{"formula": "Ta₆FeSb₂", "sg": "P6̄2m, No. 189", "xc": "HISS", "softest optical mode frequency at q = 0 (negative if unstable) [cm⁻¹]": 60.31}
{"formula": "RaSrSTe", "sg": "R3m, No. 160", "xc": "PBEsol", "softest optical mode frequency at q = 0 (negative if unstable) [cm⁻¹]": 67.95, "⟨ε_∞⟩": 5.692, "mean long-wavelength refractive index": 2.386, "signed birefringence (n_ε − n_ω)": -0.003}
{"formula": "Ga₄Al₂N₅Sb", "sg": "P3m1, No. 156", "xc": "r²SCAN", "softest optical mode frequency at q = 0 (negative if unstable) [cm⁻¹]": 25.56}
{"formula": "pseudowollastonite-type strontium metasilicate", "xc": "HSE06", "softest optical mode frequency at q = 0 (negative if unstable) [cm⁻¹]": 86.39}